{"formula": "MgHgS2", "sg": "Pna21, #33", "case": "T = 300 K", "xc": "r²SCAN", "cubic-to-harmonic force ratio in percent at classical thermal displacements": 26, "percent 4-phonon contribution to τ⁻¹ of heat-carrying phonons": 27, "off-diagonal contribution to lattice thermal conductivity in percent": 16}